{"compound": "CGe", "space_group": "#12", "method": "r²SCAN", "cell volume V (Z = 8) [Å³]": 193.8, "volume per atom [Å³]": 12.11}